DFT results

Ba2HfN4Ti (P4mm)
functional: r2SCAN meta-GGA
average self-force constant of Ba: 84 N/m
average self-force constant of Hf: 416 N/m
average self-force constant of Ti: 361 N/m
average self-force constant of N: 187 N/m

HfIr (Pmma)
functional: r2SCAN meta-GGA
min. optical phonon freq. at Γ (imag. as negative): 53.17 1/cm

Ba3MgTc2O9 (P-3m1)
functional: r2SCAN meta-GGA
volume per atom: 13.1 Å^3/atom

amorphous Hf59Al41 oxide
functional: r2SCAN+rVV10
remark: a learned potential made the glass
cv (harmonic, 500 K): 0.419 J/g·K
cv (harmonic, 600 K): 0.436 J/g·K

AgCd2GaTe4 (I-42m)
functional: MACE-MPA-0 (machine-learned potential)
remark: without LO-TO splitting
maximum zone-center phonon frequency (no LO-TO splitting): 172 1/cm

OSb3Sr5 (I4/mcm)
functional: r2SCAN+rVV10
Sb 5s electron count per atom (filled states): 1.8
occupied Sb 5s band centre relative to the VBM: -8.51 eV
Sb 5p electron count per atom (filled states): 4.8
occupied Sb 5p band centre relative to the VBM: -1.63 eV
O 2p electron count per atom (filled states): 5.4
occupied O 2p band centre relative to the VBM: -3.35 eV

Hf2InP (P6_3/mmc), +1.5% (0001) biaxial strain
functional: GGA-PBEsol
volume per atom: 20.4 Å^3/atom

TiB2 (10-11) on Si3Ge (210) [diamond structure (310)]
functional: r2SCAN+rVV10 with HSE06 band edges
remark: this method failed a lab check: a barrier's change between two metals on one substrate
n-type Schottky barrier height: 0.41 eV
p-type Schottky barrier height: 0.41 eV

CrF6Fr (R-3m), collinear AFM, moments changing sign from one (10-11) plane to the next
functional: GGA-PBEsol
theoretical electronic band gap: 0.00 eV

Nb2SiTe4 (P2/m)
functional: r2SCAN+rVV10
volume-normalised absorption cross-section of a small spherical particle in water over 400–700 nm: 8.8 μm²/μm³
volume-normalised absorption cross-section of a small spherical particle in water over 700–1350 nm: 3.1 μm²/μm³

Ga2LaMgNi2 (P-3m1), neutral Mg-on-Ni antisite (Mg_Ni), pure-element reservoirs, 24-atom supercell
functional: optPBE-vdW
remark: doubtful: it includes the strain energy of another functional's geometry
E_f: 1.20 eV

Co3CrNi (P-1)
functional: r2SCAN meta-GGA
Cr 3d electron count per atom (filled states): 5.1
EF-referenced center of mass of the occupied Cr 3d partial DOS: -2.81 eV
Co 3d electron count per atom (filled states): 7.8
EF-referenced center of mass of the occupied Co 3d partial DOS: -2.77 eV
Ni 3d electron count per atom (filled states): 8.8
EF-referenced center of mass of the occupied Ni 3d partial DOS: -2.41 eV

B-O5Ta2, Sc incorporated on the Ta sublattice (Sc_Ta), in the growth environment that most promotes this defect
functional: r2SCAN with HSE06 band edges
remark: further charges may be stable
formation energy with the Fermi level at midgap: 1.38 eV

LiYRhSb (F-43m)
functional: PET-OMAD-S (machine-learned potential)
longitudinal sound velocity vl (polycrystalline): 4.630 km/s
polycrystalline shear wave velocity: 2.467 km/s
Debye temperature from elastic wave velocities: 314.8 K

B3P3N8 (Cc)
functional: HSE06 hybrid DFT
theoretical smallest direct gap: 5.09 eV
density: 3.44 g cm⁻³
decomposition energy ΔEd (compound minus competing phases): 60 meV/atom

rhombohedral F3Ti (R-3c)
functional: r2SCAN+U
enthalpy of formation: -3.68 eV/atom
observed: formation enthalpy -3.72 eV/atom (298 K)

BaF6Te (Fdd2), Te 3d, reference: NiTe2, in space group 164
functional: r2SCAN meta-GGA
binding energy with respect to the top of the valence band: 575.93 eV
XPS chemical shift: 3.31 eV
initial-state term of the binding energy shift ΔEB: 0.12 eV
relaxation contribution to the binding energy shift: 3.19 eV

LiN2Nb (R-3m)
functional: GGA-PBEsol
enthalpy of formation: -0.83 eV/atom

Aurivillius-phase Bi2O9W2 (Pbcn)
functional: r2SCAN meta-GGA
incompressibility: 68 GPa

InGaAs2 (100) [zincblende (110)] with a Pt2Si (100) overlayer
functional: r2SCAN+rVV10
remark: this method failed a lab check: work of separation
work of interfacial separation: 1.66 J/m2

Au6O7Si2 (C2/m)
functional: HSE06 hybrid DFT
remark: doubtful
theoretical electronic band gap: 0.35 eV

AlBr6Rb (P1)
functional: r2SCAN+rVV10 shifted to the HSE06 gap
theoretical E_onset − Eg: 0.04 eV
lowest photon energy with direct absorption coefficient α_dir ≥ 10 μm⁻¹: 3.37 eV
589 nm absorption coefficient due to k-conserving transitions: 0.00 per μm
ideal solar cell efficiency η (thickness L = 0.5 μm, direct absorption): 1.9 %

4H-SeZn, hole transport
functional: r2SCAN + spin-orbit coupling
Seebeck coefficient S at T = 300 K and doping concentration 1e+18 cm⁻³: 499 μV/K
Seebeck coefficient S at T = 300 K and doping concentration 1e+19 cm⁻³: 306 μV/K
Seebeck coefficient S at T = 300 K and doping concentration 1e+20 cm⁻³: 135 μV/K
Seebeck coefficient S at T = 300 K and doping concentration 1e+21 cm⁻³: 33 μV/K

Cu8HfS12Sn3 (P1)
functional: B3LYP
theoretical electronic band gap: 1.29 eV

O6Sb2Zn (P4_2/mnm)
functional: r2SCAN meta-GGA
electron effective mass for density of states calculations: 0.25 m_e
conduction band effective density of states Nc at 300 K: 3.2e+18 cm^-3
energy separation between the two lowest conduction bands: 2.35 eV
hole mass: 1.6 m_e
density of states effective mass of holes: 7.3 m_e
VB effective density of states at 300 K: 4.9e+20 cm^-3

LaS2 (Pnma)
functional: HSE06 + spin-orbit coupling
intrinsic conductivity per unit relaxation time (σ/τ) at T = 900 K: 0.0027 ×10¹⁸ per Ω m s

LiAgGa2Te4 (I-4)
functional: r2SCAN + spin-orbit coupling
split-off energy Δso: 0.73 eV
energy separation of the spin-split valence bands: 7 meV
valence-band linear Rashba/Dresselhaus spin-splitting coefficient: 0.26 eV Å
conduction-band spin splitting: 0.00 meV

1T-Se2Sn (P-3m1), Nb incorporated on the Sn sublattice (Nb_Sn)
functional: HSE06 hybrid DFT
(0/+1) defect level above the top of the valence band: 0.65 eV
(0/+1) defect level below the bottom of the conduction band: 0.65 eV

columbite-type MgO6V2
functional: r2SCAN meta-GGA
distance between the nearest vanadium and oxygen atoms: 1.66 Å
distance between the nearest magnesium and oxygen atoms: 2.05 Å

Al2Sn(BO3)2F2 (I41/amd)
functional: r2SCAN meta-GGA
vibrational Helmholtz free energy at 50 K: 98 meV/atom
vibrational Helmholtz free energy at 100 K: 97 meV/atom
vibrational Helmholtz free energy at 200 K: 91 meV/atom
vibrational Helmholtz free energy at 298 K: 79 meV/atom
vibrational Helmholtz free energy at 600 K: 12 meV/atom
vibrational Helmholtz free energy at 1000 K: -127 meV/atom

Si2TaTi2 (P4/mbm)
functional: r2SCAN meta-GGA
shear modulus of elasticity: 118 GPa
Young's modulus E: 288 GPa
Poisson's ratio (μ): 0.23
density: 7.27 g cm⁻³
bulk modulus (K): 171 GPa
universal elastic anisotropy index: 0.37

Ga3RhZr3 (Cmcm)
functional: r2SCAN meta-GGA
electric field gradient Vzz at Rh: 4.43 ×10²¹ V/m²
EFG asymmetry (Rh): 0.77